Ag2CdAlTe4 (space group C2) by r²SCAN -> unit cell volume (16 atoms) 511.2 Å³
Sn3Si5GeC9 (space group P31m) by SevenNet-0 (machine-learned potential) -> unit-cell volume 228.2 Å³, number of atoms in the cell 18
YTi3Al8 (space group R3m) by HSE06 -> cell volume (hexagonal axes) 609.1 Å³, number of atoms in the cell 36
La3Fe2In3 (space group C2/m) by r²SCAN -> unit cell volume 414.9 Å³, number of atoms in the cell 16, volume per atom 25.93 Å³
FeGa3 (space group P42/mnm) by MACE-MPA-0 (machine-learned potential) -> unit cell volume (Z = 4) 253.3 Å³
K4Hf3Se14 (space group C2/c) by r2SCAN+rVV10 -> unit cell volume 2346 Å³, number of atoms in the cell 84, volume per atom 27.93 Å³
GeSiO4 (space group P6_3) by MACE-MPA-0 (machine-learned potential) -> unit cell volume (12 atoms) 206.1 Å³
La6Ga2NO (space group Fm-3m) by PET-OMAD-S (machine-learned potential) -> unit cell volume (Z = 4) 1003 Å³, volume per atom 25.07 Å³
Zr5Ge2Sb (space group I4/mcm) by r²SCAN -> unit cell volume 660.2 Å³, number of formula units Z 4
NbP3 (space group Pnma) by r²SCAN -> volume of the unit cell 283.8 Å³, number of formula units Z 4
Ca2BiSbO6 (space group C2/m) by PBEsol -> unit cell volume 278.4 Å³, number of formula units Z 2
Ti2NbZn (space group Fm-3m) by r2SCAN+rVV10 -> unit cell volume 257.4 Å³, number of formula units Z 4